{"formula": "ordered Hf0.5Ti0.5O2", "sg": "I4_1/a", "case": "interstitial oxygen (O_i)", "xc": "r2SCAN with HSE06 band edges", "zero-phonon line energy E_ZPL for capture of a hole by the defect with charge -1 [eV]": 2.58, "relaxation energy for hole capture in charge state -1 [eV]": 1.97}
{"formula": "Be2Sn2As3P", "sg": "C2", "case": "oxygen dopant on an arsenic site (OAs), 4c site (0.25, 0.74, 0.7), most favorable growth conditions for this defect", "xc": "r2SCAN with HSE06 band edges", "remark": "further charges may be stable", "defect formation energy with EF halfway between the VBM and CBM [eV]": 3.17}
{"formula": "Co21Ge2B6", "sg": "Fm-3m", "xc": "r2SCAN", "Ge-site Vzz [×10²¹ V/m²]": 0.00, "B-site Vzz [×10²¹ V/m²]": 0.38, "η of the EFG at B": 0.00, "B quadrupolar coupling magnitude [MHz]": 0.374, "highest NQR transition frequency for B [MHz]": 0.187}
{"formula": "HgMg2Te3", "sg": "Imm2", "xc": "PBEsol", "polycrystalline shear wave velocity [km/s]": 1.537, "elastic-constant Debye temperature TD [K]": 159.3}
{"formula": "Ge3Te4", "sg": "R-3m", "xc": "r2SCAN+D4", "incompressibility [GPa]": 36}
{"formula": "CaZrRhAl", "sg": "F-43m", "xc": "HSE06", "remark": "doubtful", "orientationally averaged effective hole mass (harmonic average) [m_e]": 0.747}
{"formula": "C15H16N2O4S", "sg": "P-1", "xc": "r2SCAN+rVV10 shifted to the HSE06 gap", "direct absorption onset at α = 1 μm⁻¹ [eV]": 4.25, "calculated onset energy in excess of the band gap Eg [eV]": 0.03, "direct absorption onset at α = 10 μm⁻¹ [eV]": 4.51, "linear absorption coefficient (direct transitions, 589 nm) [per μm]": 0.00, "η_max of an ideal 0.5 μm thick solar cell (direct transitions only) [%]": 0.0}
{"formula": "MnPd15Sb4", "sg": "P4/mmm", "xc": "r2SCAN", "⟨q_Bader⟩(Mn) [e]": 0.94, "⟨q_Bader⟩(Pd) [e]": -0.24, "⟨q_Bader⟩(Sb) [e]": 0.65}
{"formula": "Cd3V2O8", "sg": "C2/m", "xc": "r2SCAN+U", "incompressibility [GPa]": 114}
{"formula": "Ba2AuP", "sg": "Fm-3m", "case": "(110) facet, t_film = 8.3 Å", "xc": "HSE06", "surface ionization energy [eV]": 3.1}
{"formula": "C6H8N8O8", "sg": "C2/m", "case": "at 6 GPa", "xc": "HSE06+D3", "electron effective mass [m_e]": 1.19}
{"formula": "ordered Ga0.25Al0.75P", "sg": "P-43m", "xc": "r2SCAN+SOC", "900 K thermoelectric power (TEP) without doping [uV/K]": -91}
{"formula": "V6WMo2", "sg": "Fmmm", "xc": "r2SCAN", "incompressibility [GPa]": 225}
{"formula": "ScNi3As2", "sg": "C2/m", "xc": "r2SCAN", "mean atomic volume [A^3/atom]": 14}
{"formula": "Ag2Hf(BO3)2", "sg": "C2/m", "xc": "r2SCAN", "electron effective mass me* at 7° from c [m_e]": 0.40, "electron effective mass along the b axis [m_e]": 0.41, "electron mass in a direction 7° away from the perpendicular to the b–c plane [m_e]": 0.53}
{"formula": "CaFe5O9", "sg": "P2_1/c", "xc": "r2SCAN+U", "calculated band gap [eV]": 0.8}
{"formula": "HfTi2Pd4Sb4", "sg": "I-42m", "xc": "r2SCAN", "remark": "without LO-TO splitting", "maximum zone-center phonon frequency (no LO-TO splitting) [cm⁻¹]": 243}
{"formula": "Al5N3PAs", "sg": "Imm2", "xc": "PET-MAD-S 1.6 (machine-learned potential)", "remark": "without LO-TO splitting", "maximum zone-center phonon frequency (no LO-TO splitting) [cm⁻¹]": 678}
{"formula": "amorphous SiO2-CaO (25 mol% CaO, balance SiO2)", "xc": "r2SCAN+rVV10", "remark": "a learned potential made the glass", "harmonic specific heat at 500 K [kJ/(kg K)]": 0.936, "harmonic specific heat at 600 K [kJ/(kg K)]": 0.992}
{"formula": "Zr6CoGe2", "sg": "P-62m", "xc": "r2SCAN", "C_abs/V of a small sphere in water (400–700 nm) [μm²/μm³]": 16, "C_abs/V of a small sphere in water (700–1350 nm) [μm²/μm³]": 5.0}
{"formula": "IrF3", "sg": "Fd-3m", "case": "at a temperature of 300 K", "xc": "r2SCAN", "wavenumber below which vibrational modes carry 50% of the heat current [cm⁻¹]": 45, "wavenumber below which vibrational modes carry 90% of the heat current [cm⁻¹]": 185}
{"formula": "NbSi", "sg": "Cmcm", "xc": "PET-OMAD-S (machine-learned potential)", "mean atomic volume [A^3/atom]": 15}
{"formula": "BN", "sg": "Fmm2", "case": "B 1s photoelectron line, reference: ZrB2, in space group 191", "xc": "r2SCAN", "core-level binding energy referenced to the VBM [eV]": 188.44, "core-level shift (CLS) [eV]": 0.54, "initial-state BE shift [eV]": -1.65, "final-state contribution to the CLS [eV]": 2.19}
{"formula": "VNiIr6", "sg": "Fmmm", "xc": "r2SCAN", "interband contribution to ε2 at 0.5 eV": 169, "interband contribution to ε2 at 0.75 eV": 123, "interband contribution to ε2 at 1 eV": 92, "interband contribution to ε2 at 1.25 eV": 65, "interband contribution to ε2 at 1.5 eV": 53, "interband contribution to ε2 at 2 eV": 44}